Computed values

Task: estimate the r2SCAN result for hexagonal LaSr<sub>2</sub>Ge<sub>6</sub> (P6/mmm).
Answer: small-sphere absorption in water over the 400–700 nm range 18 μm²/μm³ and small-sphere absorption in water over the 700–1350 nm range 7.4 μm²/μm³

Task: estimate the r2SCAN result for ZrCo3B2 (P6/mmm).
Answer: small-sphere absorption in water over the 400–700 nm range 15 μm²/μm³ and small-sphere absorption in water over the 700–1350 nm range 3.6 μm²/μm³

Task: estimate the r2SCAN result for In2Sn (R-3m).
Answer: small-sphere absorption in water over the 400–700 nm range 4.6 μm²/μm³ and small-sphere absorption in water over the 700–1350 nm range 1.7 μm²/μm³

Task: estimate the r2SCAN result for tetragonal Rh<sub>2</sub>Y<sub>5</sub>Ge (I4/mcm).
Answer: small-sphere absorption in water over the 400–700 nm range 17 μm²/μm³ and small-sphere absorption in water over the 700–1350 nm range 5.8 μm²/μm³

Task: estimate the r2SCAN result for hexagonal CuYP (P-6m2).
Answer: small-sphere absorption in water over the 400–700 nm range 13 μm²/μm³ and small-sphere absorption in water over the 700–1350 nm range 4.1 μm²/μm³

Task: estimate the r2SCAN result for rhombohedral SnCo<sub>3</sub>La<sub>2</sub> (R-3m).
Answer: small-sphere absorption in water over the 400–700 nm range 13 μm²/μm³ and small-sphere absorption in water over the 700–1350 nm range 5.4 μm²/μm³

Q: What does r2SCAN give for hexagonal Ni<sub>6</sub>CaAs<sub>4</sub> (P-6m2)?
A: The small-sphere absorption in water over the 400–700 nm range is 18 μm²/μm³ and the small-sphere absorption in water over the 700–1350 nm range is 7.2 μm²/μm³.

Task: estimate the r2SCAN result for tetragonal Al<sub>2</sub>GaTi<sub>5</sub> (I4/mmm).
Answer: small-sphere absorption in water over the 400–700 nm range 15 μm²/μm³ and small-sphere absorption in water over the 700–1350 nm range 4.8 μm²/μm³

Task: estimate the r2SCAN+rVV10 result for Cs2KAg2Br7 (I4/mmm).
Answer: small-sphere absorption in water over the 400–700 nm range 10 μm²/μm³ and small-sphere absorption in water over the 700–1350 nm range 29 μm²/μm³

Q: What does r2SCAN give for tetragonal Cu<sub>3</sub>PdSr<sub>2</sub>Ge<sub>4</sub> (P-4m2)?
A: The small-sphere absorption in water over the 400–700 nm range is 31 μm²/μm³ and the small-sphere absorption in water over the 700–1350 nm range is 4.3 μm²/μm³.

Task: estimate the r2SCAN result for monoclinic Y<sub>6</sub>S<sub>5</sub> (C2/m).
Answer: small-sphere absorption in water over the 400–700 nm range 46 μm²/μm³ and small-sphere absorption in water over the 700–1350 nm range 5.0 μm²/μm³

Task: estimate the r2SCAN result for orthorhombic BiCaO<sub>3</sub> (Pnma).
Answer: small-sphere absorption in water over the 400–700 nm range 13 μm²/μm³ and small-sphere absorption in water over the 700–1350 nm range 13 μm²/μm³

Task: estimate the r2SCAN result for RhZnSn (P4/nmm).
Answer: small-sphere absorption in water over the 400–700 nm range 19 μm²/μm³ and small-sphere absorption in water over the 700–1350 nm range 5.8 μm²/μm³

Task: estimate the r2SCAN result for trigonal Al<sub>2</sub>Pd<sub>2</sub>MgSc (P-3m1).
Answer: small-sphere absorption in water over the 400–700 nm range 23 μm²/μm³ and small-sphere absorption in water over the 700–1350 nm range 5.4 μm²/μm³

Task: estimate the r2SCAN result for HfCoPdGa (F-43m).
Answer: small-sphere absorption in water over the 400–700 nm range 13 μm²/μm³ and small-sphere absorption in water over the 700–1350 nm range 5.6 μm²/μm³

Q: What does r2SCAN give for tetragonal Zn<sub>4</sub>Ni<sub>3</sub>Mg (P4/mmm)?
A: The small-sphere absorption in water over the 400–700 nm range is 19 μm²/μm³ and the small-sphere absorption in water over the 700–1350 nm range is 5.5 μm²/μm³.

Q: What does r2SCAN give for MgNi4Zn (F-43m)?
A: The small-sphere absorption in water over the 400–700 nm range is 21 μm²/μm³ and the small-sphere absorption in water over the 700–1350 nm range is 4.7 μm²/μm³.

Q: What does r2SCAN give for hexagonal AlAuHf<sub>4</sub>C<sub>2</sub> (P-6m2)?
A: The small-sphere absorption in water over the 400–700 nm range is 17 μm²/μm³ and the small-sphere absorption in water over the 700–1350 nm range is 6.6 μm²/μm³.

Q: What does r2SCAN give for rhombohedral PtIr<sub>2</sub>NiLa<sub>6</sub> (R3)?
A: The small-sphere absorption in water over the 400–700 nm range is 16 μm²/μm³ and the small-sphere absorption in water over the 700–1350 nm range is 6.3 μm²/μm³.

Task: estimate the r2SCAN result for tetragonal Pd<sub>15</sub>Mg<sub>4</sub>Y (P4/mmm).
Answer: small-sphere absorption in water over the 400–700 nm range 17 μm²/μm³ and small-sphere absorption in water over the 700–1350 nm range 6.5 μm²/μm³

Task: estimate the r2SCAN result for monoclinic ScSi<sub>2</sub> (C2/m).
Answer: small-sphere absorption in water over the 400–700 nm range 14 μm²/μm³ and small-sphere absorption in water over the 700–1350 nm range 4.7 μm²/μm³

Task: estimate the r2SCAN result for La6AgAu5 (Immm).
Answer: small-sphere absorption in water over the 400–700 nm range 33 μm²/μm³ and small-sphere absorption in water over the 700–1350 nm range 7.2 μm²/μm³

Q: What does r2SCAN give for Ba3PtAu (C2/m)?
A: The small-sphere absorption in water over the 400–700 nm range is 26 μm²/μm³ and the small-sphere absorption in water over the 700–1350 nm range is 11 μm²/μm³.

Task: estimate the r2SCAN result for tetragonal Zn<sub>4</sub>AuCa<sub>2</sub>Ge<sub>3</sub> (P-4m2).
Answer: small-sphere absorption in water over the 400–700 nm range 11 μm²/μm³ and small-sphere absorption in water over the 700–1350 nm range 7.6 μm²/μm³